crystal; symmetry; method; work of adhesion Wad on Ru(0001) (r2SCAN) [J/m^2]
monoclinic MgZr₄O₉; C2/m; r2SCAN meta-GGA; 0.97